First-principles data

Formula & Space group & Method & Enthalpy of formation [eV atom⁻¹] \\
\hline
BeIn$_{5}$O$_{8}$ & F$\bar{4}$3m, no. 216 & r2SCAN & -1.76 \\